First-principles data

## tetragonal Zr4RuPd (space group P4/mmm)
DFT-PBEsol results
unit cell volume (Z = 1): 113.4 Å³

## orthorhombic Ta3V3Sb2 (space group Pmm2)
DFT-PBE results
unit cell volume (Z = 1): 135.8 Å³

## HfTiSi2 (space group P21/m)
DFT-PBEsol results
unit cell volume: 125.4 Å³
number of atoms in the cell: 8

## Ba4SbBiO (space group I4mm)
PET-OMAD-S (machine-learned potential) results
unit cell volume (14 atoms): 507.3 Å³

## CeIn3 (space group Pm-3m)
RPBE results
unit cell volume: 109.0 Å³
number of atoms in the cell: 4
volume per atom: 27.24 Å³

## tetragonal ZrVCoSi2 (space group I-4m2)
r2SCAN+rVV10 results
unit cell volume: 146.4 Å³
number of atoms in the cell: 10

## Cr2Rh2N (space group P4/mmm)
DFT (r2SCAN) results
unit cell volume (Z = 1): 60.95 Å³

## cubic BaSc2Mg (space group Fm-3m)
rev-vdW-DF2 results
unit cell volume: 465.8 Å³
number of formula units Z: 4
volume per atom: 29.11 Å³

## orthorhombic Na2Bi2SO3 (space group Imm2)
r2SCAN+D3(BJ) results
unit cell volume (16 atoms): 314.4 Å³
volume per atom: 19.65 Å³

## Ag2HgGeSe2S2 (space group C2)
r2SCAN+rVV10 results
unit cell volume (16 atoms): 384.2 Å³

## trigonal Cd3Zn5S5Se3 (space group P3m1)
DFT (r2SCAN) results
unit cell volume: 366.1 Å³
number of formula units Z: 1

## monoclinic Hf3SnO8 (space group P2)
HSEsol results
unit cell volume: 142.7 Å³
number of atoms in the cell: 12

## tetragonal HoNiPb5 (space group I4/mcm)
DFT (r2SCAN) results
unit cell volume (28 atoms): 733.0 Å³

## monoclinic SnPt2O6 (space group C2/m)
rVV10 results
unit cell volume (Z = 2): 227.6 Å³
volume per atom: 12.64 Å³

## trigonal PbV2O7 (space group P-31c)
DFT (r2SCAN) results
unit cell volume (Z = 2): 352.8 Å³

## Mg3SnS4 (space group P4/mmm)
HISS results
unit cell volume: 156.3 Å³
number of formula units Z: 1